DFT results

Ga2YLaO6 (Pmc21) by r²SCAN with the gap of HSE06, with independent particles → highest principal long-wave refractive index 2.03, energy of the single oscillator that stands for its dispersion 10.5 eV